Simulation summary

[DFT (LDA)] BiO (space group No. 166): unit cell volume (hexagonal axes) = 231.0 Å³, number of atoms in the cell = 12
[DFT (PBE)] TiNbSi2 (space group No. 71): cell volume = 122.8 Å³, number of formula units Z = 2, volume per atom = 15.35 Å³
[optB86b-vdW] CsTmZnTe3 (space group No. 63): volume of the conventional unit cell (24 atoms) = 835.2 Å³, volume per atom = 34.80 Å³
[DFT (r2SCAN)] Ta2WRu3 (space group No. 38): unit-cell volume = 185.8 Å³, number of formula units Z = 2
[DFT (r2SCAN)] Sr2La2O5 (space group Cmce): cell volume = 574.2 Å³, number of formula units Z = 4
[mBEEF] ordered PdTe1.75Se0.25 (space group No. 156): volume of the unit cell (12 atoms) = 280.2 Å³
[DFT (PBE)] CoPtPdNi (space group Cmmm): unit cell volume (16 atoms) = 215.1 Å³
[HSEsol] Pd6AsS (space group No. 26): volume of the conventional unit cell (Z = 2) = 241.8 Å³
[BEEF-vdW] AlSeH (space group No. 1): volume of the conventional unit cell = 139.6 Å³, number of atoms in the cell = 6
[DFT (r2SCAN)] MgHfNbC (space group P2/m): conventional cell volume (8 atoms) = 135.7 Å³
[DFT (r2SCAN)] Sc3TiSn2N2 (space group No. 156): cell volume V (Z = 1) = 129.8 Å³
[r²SCAN+rVV10] CsGaTe2 (space group No. 15): unit-cell volume = 2490 Å³, number of formula units Z = 16